- Pb2UO2(PO4)2 [P-1]: r2SCAN u_rms(Pb) along a at 298 K 0.113 angstrom, r.m.s. amplitude of vibration of lead parallel to the b axis at 298 K 0.116 angstrom, Pb c-axis RMS displacement at 298 K 0.122 angstrom, u_rms(U) along a at 298 K 0.073 angstrom, r.m.s. amplitude of vibration of uranium parallel to the b axis at 298 K 0.095 angstrom, U c-axis RMS displacement at 298 K 0.084 angstrom